Calculated properties

Crystal & Method & Shortest distance across [Å] & Interface dipole [eV] \\
\hline
Im-3m W(110) on Cm ScAl3N4(010) [wurtzite (11-20)] & r2SCAN+rVV10 & 1.94 & 1.73 \\